compound  symmetry  system  theory  remark  result
post-aragonite strontium carbonate  -  -  DFT-HSE06  -  calculated band-gap energy 6.6 eV
CoIn2S4  I-4  -  DFT-r2SCAN  doubtful: it includes the strain energy of another functional's geometry  enthalpy of formation -0.7 eV per atom
Ni5SbTe2  I4/mmm  -  rVV10  -  lowest ω_opt(Γ) (< 0 if imaginary) 62.52 1/cm
GeSnSe (25% Ge)  Pnma  substitutionally disordered alloy  DFT-HSE06  -  calculated band gap including spin-orbit coupling 1.10 eV; calculated E_g^dir 1.48 eV; calculated E_g bowing factor 0.16 eV
Ti6C3S2  C2/m  +2% biaxial strain in the (100) plane  HSEsol  -  calculated band-gap energy 0.0 eV
TiIn2ZnO6  R3  -  DFT-r2SCAN  -  Pugh's ratio B/G 2.27; compressional wave velocity 5.69 km s⁻¹; S-wave velocity V_S 3.00 km s⁻¹; mean sound speed 3.35 km s⁻¹; θ_D 441 K; lower limit of lattice thermal conductivity 1.3 W/(m·K)
CaScNi2As2  P63/mmc  -  DFT-r2SCAN  -  Sc 3d electron count per atom (filled states) 2.0; centre of gravity of the occupied Sc 3d states with respect to the Fermi energy -2.90 eV; Ni 3d electron count per atom (filled states) 9.0; centre of gravity of the occupied Ni 3d states with respect to the Fermi energy -1.91 eV; As 4s electron count per atom (filled states) 1.6; centre of gravity of the occupied As 4s states with respect to the Fermi energy -11.82 eV
In2SrI4  C2/m  -  r²SCAN+rVV10 shifted to the HSE06 gap  -  refractive index extrapolated to infinite wavelength 2.29; ε_inf 5.25; n at 589 nm 2.48; double refraction at long wavelengths 0.174; optical anisotropy Δn (589 nm) 0.305; constringence 7.9
AuNi2La5  I4/mcm  -  DFT-r2SCAN  -  cell volume per atom 27 A^3/atom
Al8Sc3La  R3m  -  DFT-r2SCAN  -  ρ × λ (worst axis) 25.4 ×10⁻¹⁶ Ω m²
CdRb2GeTe4  I-42m  -  DFT-r2SCAN  -  enthalpy of formation -0.7 eV per atom
Ag2Co2O7  Fd-3m  neutral O vacancy, O-rich  DFT-r2SCAN  -  formation energy 0.2 eV